compound  space group  system  theory  remark  result
Sr4AgIn  C2/c  -  DFT-r2SCAN  -  silver electric field gradient (Vzz) 6.08 ×10²¹ V/m²; η of the EFG at Ag 0.09; indium electric field gradient (Vzz) 10.3 ×10²¹ V/m²; η of the EFG at In 0.22; magnitude of the In quadrupole coupling constant 192 MHz; highest NQR transition frequency for In 31.8 MHz
MnS  P63mc, No. 186  same cell size and shape as MgS  SCAN  -  net magnetization 2.50 μB per atom
Sr4Sn2N  I41/amd  -  DFT-r2SCAN  -  mean Sr Bader volume 21.1 Å³; mean Sn Bader volume 50.5 Å³; mean N Bader volume 20.7 Å³
LaSbP2  Cm, No. 8  -  DFT-HSE06  -  computed band-gap energy 0.00 eV
scheelite-type BaWO4 (112)  -  -  DFT-r2SCAN  -  specific surface energy 0.53 J m⁻²
Mg2NiCr3S8  R-3m, No. 166  -  DFT-r2SCAN  -  √⟨u²⟩ per Cartesian component for Mg at 298 K 0.097 Å; √⟨u²⟩ per Cartesian component for Ni at 298 K 0.080 Å; √⟨u²⟩ per Cartesian component for Cr at 298 K 0.083 Å; √⟨u²⟩ per Cartesian component for S at 298 K 0.095 Å
zinc-blende Si0.5Ge0.5  F-43m, No. 216  (C_Si + F_i) complex, ordered alloy structure  DFT-HSE06  C_Si–F_i(+1) can rearrange into a lower defect; C_Si(0) can rearrange into a lower defect; F_i(+1) can rearrange into a lower defect; F_i can rearrange into a lower defect  pair binding energy (positive if bound) for (C_Si–F_i)^• formed from C_Si^× + F_i^• 0.34 eV
Ni3Se4  R-3m, No. 166  -  r2SCAN+rVV10  -  real dielectric function ε1(633 nm) -14; ε2 at 633 nm 18
TaGa  P4/mmm, No. 123  -  DFT-r2SCAN  -  computed band-gap energy 0.00 eV
Ag6Te2Se  C2/m, No. 12  -  HSE06 + spin-orbit coupling  -  Seebeck coefficient α (undoped, direction of maximum σ, T = 300 K) -45 μV K⁻¹; Seebeck coefficient α (undoped, direction of maximum σ, T = 600 K) -56 μV K⁻¹; Seebeck coefficient α (undoped, direction of maximum σ, T = 900 K) -35 μV K⁻¹; undoped Seebeck coefficient along the second-best conducting direction at 300 K -153 μV K⁻¹; undoped Seebeck coefficient along the second-best conducting direction at 600 K -108 μV K⁻¹; undoped Seebeck coefficient along the second-best conducting direction at 900 K -76 μV K⁻¹
Cs2Al2As2S  C2/m, No. 12  -  B3LYP  without LO-TO splitting  maximum zone-center phonon frequency (no LO-TO splitting) 371 1/cm
Hf2IrZn  P21/m, No. 11  -  DFT-r2SCAN  -  unscreened free-carrier plasma energy ħω_p 3.20 eV; unscreened plasma energy (minimum over polarisation directions) 2.55 eV; position of the lowest plasmon resonance 15.62 eV; solar absorptance αs (opaque) 46 %; T_vis of a 10 nm film 25 %; hyperbolic bandwidth 0.00 eV
Ba2PtH6  Cmce, No. 64  n-type conduction  r2SCAN + spin-orbit coupling  -  Seebeck coefficient (1e+18 cm⁻³ doping, 300 K) -533 μV K⁻¹; Seebeck coefficient (1e+19 cm⁻³ doping, 300 K) -338 μV K⁻¹; Seebeck coefficient (1e+20 cm⁻³ doping, 300 K) -160 μV K⁻¹; Seebeck coefficient (1e+21 cm⁻³ doping, 300 K) -55 μV K⁻¹
3R-TaSe2  R3m  -  r2SCAN+rVV10  -  percentage lattice strain Δa/a at 1% volume dilatation 0.13; percent c-axis strain at 1% volumetric strain 0.74
Tl2(SH)Br  P21/m, No. 11  -  r2SCAN+rVV10  -  occupation n_6s per Tl atom 1.9; DOS-weighted average of E − E_VBM over occupied Tl 6s states -4.14 eV; occupation n_6p per Tl atom 0.9; occupation n_1s per H atom 0.5; DOS-weighted average of E − E_VBM over occupied H 1s states -5.04 eV; occupation n_3p per S atom 4.5
AgMnSe2  Pm, No. 6  -  DFT-r2SCAN  -  effective mass of holes at an angle of 12° to [10−1] 0.35 m0; effective mass of holes at an angle of 2° to [101] 0.66 m0; hole effective mass along the b axis 0.81 m0
Hf2NbFe  P4/mmm, No. 123  -  DFT-r2SCAN  -  magnitude of the Hf spin magnetic moment with spin-orbit coupling 0.15 μB; magnitude of the Fe spin magnetic moment with spin-orbit coupling 1.29 μB; net spin magnetisation including spin-orbit coupling 0.54 μB per formula unit
BaZnOSe  P3m1, No. 156  -  DFT (LDA)  -  volume per atom 21.6 A^3/atom
Li2Mg3H8  Cmce, No. 64  -  DFT-r2SCAN  -  hole effective mass along the b axis 1.1 m0; mh* along c 1.8 m0; hole effective mass along the a axis 2.6 m0
Ba2SrCaAg  P4/mmm, No. 123  -  PET-OMat-S (machine-learned potential)  -  volume per atom 51.7 A^3/atom
TaVMnOs  I4/mmm, No. 139  -  RPA@r2SCAN  -  heat of formation -0.27 eV atom⁻¹
Rb4ICl3  I4/mmm  -  r2SCAN+rVV10 shifted to the HSE06 gap  -  direct absorption onset at α = 1 μm⁻¹ 5.53 eV; computed absorption threshold measured from the band-gap energy 0.08 eV; direct absorption onset at α = 10 μm⁻¹ 6.43 eV; direct absorption coefficient at 589 nm 0.00 per μm; ideal solar conversion efficiency of a 0.5 micron thick PV cell without phonon-assisted absorption 0.0 %
Y2ScRuGa3Ge2  Amm2, No. 38  -  DFT-r2SCAN  -  G 63.6 GPa; E 157 GPa; Poisson's ratio σ 0.23; mass per unit volume 6.61 g/cm^3; inverse volume compressibility 96.2 GPa; universal anisotropy index A^U 0.33
Im-3m W(110) on P42/nmc ZrO2(100)  -  -  r2SCAN+rVV10  this method failed a lab check: work of separation  work per unit area to separate the interface into two free surfaces 1.96 J m⁻²